Calculated properties

Calculations on an isolated sheet of skippenite (Bi₂Se₂Te) (1 layer) with PET-OMat-S+D3(BJ) (machine-learned potential) yield an energy of cleavage of 0.34 J m⁻².

Calculations on an isolated sheet of MoSeTe (R3m) (4 layers) with PET-OMAD-S+D3(BJ) (machine-learned potential) yield an energy of cleavage of 1.03 J m⁻².

With PBEsol+D3(BJ), we obtain for an isolated sheet of 2H β-gallium(II) selenide (1 layer) an energy of cleavage of 0.47 J m⁻².

Calculations on an isolated sheet of BiSb₃Se₂Te₄ (Cm) (1 layer) with PBE+D3(BJ) yield an energy of cleavage of 0.44 J m⁻².

With DFT (LDA), we obtain for an isolated sheet of boron nitride (P6̄m2) (1 layer) an energy of cleavage of 0.34 J m⁻².

Calculations on an isolated sheet of Si₂CO₂ (I4̄m2) (1 layer) with revPBE+D3(BJ) yield an energy of cleavage of 0.51 J m⁻².

With rev-vdW-DF2, we obtain for an isolated sheet of matlockite-type PbFBr (2 layers) an energy of cleavage of 0.37 J m⁻².

With r2SCAN+D3(BJ), we obtain for an isolated sheet of W₂MoS₄Se₂ (Cm) (1 layer) an energy of cleavage of 0.45 J m⁻².

With r2SCAN+D3(BJ), we obtain for a sheet of Zr2SSe3 (Cm) (3 layers) an energy of cleavage of 0.35 J m⁻².

With r2SCAN+D3(BJ), we obtain for a sheet of WSSe (Cm) (1 layer) an energy of cleavage of 0.45 J m⁻².

Calculations on an isolated sheet of YBiSSe₂ (R3m) (2 layers) with DFT (LDA) yield an energy of cleavage of 0.35 J m⁻².

Calculations on a sheet of Mn4Se3Te (Amm2) (1 layer) with PBE+D3(BJ) yield an energy of cleavage of 0.50 J m⁻².

Calculations on a sheet of PbC2O4 (P-1) (2 layers) with rev-vdW-DF2 yield an energy of cleavage of 0.56 J m⁻².

Calculations on an isolated sheet of ordered HfSe₁.₅S₀.₅ (Cm) (3 layers) with PBE+D3(BJ) yield an energy of cleavage of 0.43 J m⁻².

With PBE+D3(BJ), we obtain for an isolated sheet of ordered Mg₀.₅Zn₀.₅Br₂ (C2/m) (2 layers) an energy of cleavage of 0.22 J m⁻².

Calculations on an isolated sheet of BiSbTe₃ (P2/m) (2 layers) with MACE-MPA-0 (machine-learned potential) (remark: doubtful: it includes the strain energy of another functional's geometry) yield an energy of cleavage of 0.03 J m⁻².

With r2SCAN+D3(BJ)-ATM, we obtain for a sheet of SnCuO2 (P4mm) (4 layers) an energy of cleavage of 0.27 J m⁻².

With PBE+D3(BJ), we obtain for an isolated sheet of ordered In₀.₇₅Ga₀.₂₅Se₀.₇₅S₀.₂₅ (Pm) (2 layers) an energy of cleavage of 0.31 J m⁻².

With PBE+D3(BJ), we obtain for an isolated sheet of HfSn₂S₄Se₂ (Cm) (1 layer) an energy of cleavage of 0.34 J m⁻².

Calculations on an isolated sheet of 3R-molybdenum(IV) telluride (2 layers) with DFT (LDA) yield an energy of cleavage of 0.24 J m⁻².

Calculations on a sheet of ZrTe2 (P-3m1) (1 layer) with PBE+D3(BJ) yield an energy of cleavage of 0.57 J m⁻².

Calculations on an isolated sheet of MoAsBr (R3m) (2 layers) with PET-MAD-S 1.6+D3(BJ) (machine-learned potential) yield an energy of cleavage of 0.57 J m⁻².

Calculations on an isolated sheet of ordered Zr₀.₅Ti₀.₅Se₂ (P2/m) (2 layers) with PBE+D3(BJ) yield an energy of cleavage of 0.53 J m⁻².

With PBE+D3(BJ), we obtain for a sheet of ScNbSe2Te2 (Pmn21) (1 layer) an energy of cleavage of 0.47 J m⁻².